DFT results

## CuBa2O2Se (P4/mmm, no. 123), T/K = 300
r2SCAN meta-GGA results
median mean free path of heat-carrying phonons: 15 nm
median speed of heat-carrying phonons: 2.2 km/s
median phonon scattering time for heat-carrying modes: 7.2 ps

## Ba3Si2As4 (C2/c, no. 15), Ge-on-As substitution, 8f site at (0.25, 0.2, 0.29)
r²SCAN+rVV10 with HSE06 band edges results
emission linewidth at 300 K for hole capture by the -1 charge state: 0.27 eV